First-principles data

Mg-Pd-Cu compound MgPd$_6$Cu$_2$ (space group P4$_2$/mnm)
functional: r²SCAN
volume of the conventional unit cell (18 atoms): 256.9 Å³

K$_4$PbGe$_3$ (potassium lead germanide) (space group I$\bar{4}$)
functional: r²SCAN
volume of the conventional unit cell: 2144 Å³
number of formula units Z: 8

Zr-Mo-Cu compound Zr$_2$MoCu (space group P4/mmm)
functional: r²SCAN
volume of the conventional unit cell (4 atoms): 72.07 Å³
volume per atom: 18.02 Å³

CsNaZn$_2$P$_2$ (cesium sodium zinc phosphide) (space group P4mm)
functional: PBEsol
volume of the conventional unit cell: 141.4 Å³
number of formula units Z: 1

GeTe2 (space group P41212)
functional: r2SCAN-L
volume of the conventional unit cell (12 atoms): 417.0 Å³

Ti-Pt-Au compound TiPtAu (space group P4/nmm)
functional: HSE12s
volume of the conventional unit cell (6 atoms): 96.08 Å³

Au4Si (space group C2221)
functional: r²SCAN
volume of the conventional unit cell (Z = 4): 366.8 Å³

HfTi$_2$B$_6$ (hafnium titanium boride) (space group P6/mmm)
functional: r2SCAN+rVV10
volume of the conventional unit cell (9 atoms): 80.82 Å³

Ta$_2$Co$_2$AlP (tantalum cobalt aluminum phosphide) (space group I$\bar{4}$2d)
functional: HSE06
volume of the conventional unit cell: 348.3 Å³
number of formula units Z: 4

Bi7Ru16TaO48 (space group P-31m)
functional: r²SCAN
volume of the conventional unit cell (72 atoms): 892.8 Å³
volume per atom: 12.40 Å³

rock-salt strontium sulfide (space group Fm$\bar{3}$m)
functional: PBE
volume of the conventional unit cell (8 atoms): 223.0 Å³
volume per atom: 27.88 Å³

Ni-Zn-Ga compound Ni$_6$Zn$_8$Ga (space group R$\bar{3}$)
functional: PBEsol
volume of the conventional unit cell (hexagonal axes): 598.8 Å³
number of formula units Z: 3
volume per atom: 13.31 Å³